Compound	Space group	System	Theory	Result
Pt3RuLa2Si4	P-4m2, tetragonal	-	DFT (r2SCAN)	maximum ρλ over the transport axes 116 ×10⁻¹⁶ Ω m²
CuZn3O4	P-43m, cubic	-	mBEEF	total magnetic moment per atom 0.1 μ_B/atom
Cs2Te2	Pbam	Sb on Te's site	r2SCAN+rVV10 with HSE06 band edges	number of singly occupied orbitals in the 0 charge state 1; number of singly occupied orbitals in the -1 charge state 0.00
Sr8AgZn2	C2/m	-	DFT (r2SCAN)	strontium 4d density of states at the Fermi energy per eV per strontium atom 0.61; silver 4d density of states at the Fermi energy per eV per silver atom 0.019; zinc 3d density of states at the Fermi energy per eV per zinc atom 0.003
low-temperature WLa2O6	-	N_O center, site 4a: 0.0 0.29 0.82	hybrid DFT (HSE06)	(+3/+2) charge transition level above the VBM 1.83 eV; (+3/+2) charge transition level below the CBM 2.91 eV
Sr6TiO8	Fm-3m	-	DFT (r2SCAN)	elastic shear modulus 61.1 GPa; Young's modulus E 152 GPa; lateral contraction ratio ν 0.24; mass density 4.63 g/cm3; inverse volume compressibility 97.7 GPa; AU 0.04
BiSiF7	P2_1, monoclinic	-	DFT (r2SCAN)	dE_g/dP -29.8 meV/GPa; calculated bandgap volume deformation potential αV 1.35 eV; inverse volume compressibility 45.4 GPa
TiSrBaF6	P2_1/c, monoclinic	-	r2SCAN+U	calculated direct band gap 1.60 eV